Computed values

Within r2SCAN, CaNiSn$_3$ [I4mm] (remark: metallic, and in good metals electrons carry most of the heat) is found to have an electronic thermal conductivity by Wiedemann Franz at 300 K of 30 W/(m K), a bulk over shear modulus of 3.43, a longitudinal sound speed of 3.82 km/s, a transverse sound speed of 1.75 km/s, a mean sound speed of 1.97 km/s, a Debye temperature of 204 K and a minimum lattice thermal conductivity of 0.49 W/(m K).
Free holes in silver gallium telluride [P$\bar{4}$m2] was studied in r²SCAN + spin-orbit coupling (remark: The undoped crystal's own electrons and holes change the coefficient by 10 μV/K or more up to 10¹⁹ per cm³ at 300 K, up to 10¹⁹ at 600 K and up to 10²⁰ at 900 K, and the second set's often at heavier doping and lower temperature too. Those values, of which some even have their sign reversed, hang on the gap, and on giving electrons and holes the same relaxation time. r2SCAN usually makes a gap too narrow. HSE06 gives these bands a gap of 0.31 eV), where its Seebeck coefficient at 300 K (doping 1e+18 per cm³) equals -5 μV/K, its Seebeck coefficient at 300 K (doping 1e+19 per cm³) equals 162 μV/K, its Seebeck coefficient at 300 K (doping 1e+20 per cm³) equals 104 μV/K and its Seebeck coefficient at 300 K (doping 1e+21 per cm³) equals 40 μV/K.
NaB$_5$C$_{10}$N$_5$ [Cm] was studied in r2SCAN, where its formation energy equals -0.63 eV per atom.
Within r2SCAN, SrAg$_2$SiSe$_2$S$_2$ [C2] is found to have a volume of 23.6 Å³ per atom.